1. AgGaOS (P21/c): r2SCAN with spin–orbit coupling (remark: The undoped crystal's own electrons and holes change the coefficient by 10 μV/K or more up to 10¹⁸ per cm³ at 900 K, and the second set's often at heavier doping and lower temperature too. Those values hang on the gap, and on giving electrons and holes the same relaxation time. r2SCAN usually makes a gap too narrow. HSE06 gives these bands a gap of 1.91 eV) intrinsic carrier concentration at 900 K 6.7e+16 cm^-3
2. BaAu2SiSe3S (P1): HSE06 with spin–orbit coupling intrinsic carrier concentration at 900 K 4e+15 cm^-3